Calculated properties

Cd$_{3}$SeTe$_{2}$ in C222, No. 21 by DFT-r2SCAN → volume of the unit cell 353.8 Å³, number of atoms in the cell 12
Li$_{2}$PbIn in Fm$\bar{3}$m, No. 225 by PBEsol+D3(BJ) → volume of the unit cell (16 atoms) 300.8 Å³
Ti$_{5}$Ni$_{3}$ in P4/mmm, No. 123 by DFT-r2SCAN → volume of the unit cell (8 atoms) 114.1 Å³
HfTa$_{2}$TiO$_{8}$ in P2/m, No. 10 by DFT-r2SCAN → volume of the unit cell 141.4 Å³, number of atoms in the cell 12, volume per atom 11.78 Å³
Mg14AgSb in P-6m2 by SevenNet-l3i5 (machine-learned potential) → volume of the unit cell (Z = 1) 358.1 Å³, volume per atom 22.38 Å³
cubic Laves phase LaNi$_{2}$ by PET-OMat-S (machine-learned potential) → volume of the unit cell 395.9 Å³, number of atoms in the cell 24, volume per atom 16.50 Å³
Y$_{2}$Fe$_{2}$Co$_{15}$ in R$\bar{3}$m, No. 166 by DFT-r2SCAN → volume of the unit cell (hexagonal axes) 723.9 Å³, number of formula units Z 3, volume per atom 12.70 Å³
ordered CdS$_{0.25}$Te$_{0.75}$ in Cm, No. 8 by Stillinger-Weber (force field) → volume of the unit cell (16 atoms) 503.9 Å³
CdSiN2 in Pna21 by DFT-HSE06 → volume of the unit cell 188.8 Å³, number of atoms in the cell 16, volume per atom 11.80 Å³
B2 LiHg by DFT (LDA) → volume of the unit cell (2 atoms) 32.74 Å³
SrPdAg in P$\bar{6}$m2, No. 187 by optB88-vdW → volume of the unit cell (3 atoms) 75.66 Å³
lead difluoride (PbF$_{2}$) in Fm$\bar{3}$m, No. 225 by MS2 → volume of the unit cell 206.0 Å³, number of formula units Z 4
WMoGe4 in P4/mmm by DFT-r2SCAN → volume of the unit cell 90.29 Å³, number of formula units Z 1, volume per atom 15.05 Å³
Ba$_{2}$NF in P$\bar{3}$m1, No. 164 by CHGNet 0.3.0 (machine-learned potential) → volume of the unit cell 95.32 Å³, number of atoms in the cell 4
MnPt5 in Amm2 by PET-OMat-S (machine-learned potential) → volume of the unit cell 185.0 Å³, number of atoms in the cell 12
WMoO$_{4}$ in P$\bar{6}$m2, No. 187 by optB88-vdW → volume of the unit cell 68.78 Å³, number of formula units Z 1, volume per atom 11.46 Å³
NbWS$_{3}$Se in P3m1, No. 156 by rVV10 → volume of the unit cell (12 atoms) 239.9 Å³, volume per atom 19.99 Å³
VRh$_{5}$ in Amm2, No. 38 by r2SCAN+rVV10 → volume of the unit cell 161.0 Å³, number of formula units Z 2
LuBeCrO$_{4}$ in Pnma, No. 62 by DFT-r2SCAN → volume of the unit cell (28 atoms) 299.9 Å³
In$_{3}$Se$_{4}$ in P$\bar{3}$m1, No. 164 by vdW-DF3-opt2 → volume of the unit cell (Z = 1) 204.8 Å³
Sc$_{5}$C$_{3}$N in P6$_{3}$mc, No. 186 by MACE-MPA-0 (machine-learned potential) → volume of the unit cell 272.8 Å³, number of formula units Z 2, volume per atom 15.16 Å³
fluorite calcium fluoride by r2SCAN+SOC → volume of the unit cell (12 atoms) 160.9 Å³
L10 FePt in P4/mmm by DFT-PBEsol → volume of the unit cell (Z = 1) 26.81 Å³
HfSnSi$_{2}$O$_{8}$ in P2, No. 3 by DFT-PBE → volume of the unit cell 135.4 Å³, number of atoms in the cell 12, volume per atom 11.29 Å³
Na$_{2}$LiWO$_{3}$Cl$_{3}$ in R3, No. 146 by PET-OMAD-S (machine-learned potential) → volume of the unit cell (hexagonal axes, Z = 3) 511.4 Å³, volume per atom 17.05 Å³
Ba$_{3}$SrTa$_{2}$O$_{9}$ in P$\bar{3}$m1, No. 164 by DFT-HSE06 → volume of the unit cell 233.3 Å³, number of atoms in the cell 15, volume per atom 15.55 Å³
Hf$_{2}$As$_{2}$S in P$\bar{3}$m1, No. 164 by DFT-r2SCAN → volume of the unit cell 119.3 Å³, number of atoms in the cell 5, volume per atom 23.86 Å³
Ra$_{2}$AsI in R$\bar{3}$m, No. 166 by PET-MAD-S 1.6 (machine-learned potential) → volume of the unit cell (hexagonal axes) 566.3 Å³, number of atoms in the cell 12
Hf$_{2}$C in P$\bar{3}$m1, No. 164 by DFT-r2SCAN → volume of the unit cell (Z = 1) 49.38 Å³
ordered Mo$_{0.375}$W$_{0.625}$ in Cmmm, No. 65 by SCAN → volume of the unit cell 248.2 Å³, number of atoms in the cell 16
Mg3Pd2Zn in Cmmm by DFT-r2SCAN → volume of the unit cell 193.6 Å³, number of formula units Z 2, volume per atom 16.13 Å³
LaCu$_{2}$Ge$_{2}$ in I4/mmm, No. 139 by MACE-MPA-0 (machine-learned potential) → volume of the unit cell (10 atoms) 184.7 Å³